Calculated properties

When amorphous SiO$_2$/largely crystalline HfO$_2$ with a layer of Ga-Sr oxide containing 50% Ga and 50% Sr is calculated with r2SCAN with HSE06's opening (remark: a learned potential made the glass), the calculated energy gap of the slab is 4.767 eV.
When amorphous SiO$_2$/largely crystalline HfO$_2$ with a layer of Lu-Zr oxide containing 75% Lu and 25% Zr is calculated with r2SCAN with HSE06's opening (remark: a learned potential made the glass), the calculated energy gap of the slab is 4.926 eV.